First-principles data

Within PBEsol+DMFT, the (10-10) surface of MoCo2 (P63/mmc) (4.0 Å film) is found to have an electronic heat capacity coefficient γ of 24.582 mJ/(mol K²).